Cu2K2PuTe4 (space group C2/m, No. 12) was studied in r2SCAN+rVV10, where its formation energy equals -0.9 eV per atom.